Q: What does RPA+ on r2SCAN's orbitals give for zinc hopping between interstitial positions in magnesium oxide (MgO) (rock-salt, +2 charge state) (remark: this method missed its lab check)?
A: The 3D migration barrier is 0.92 eV.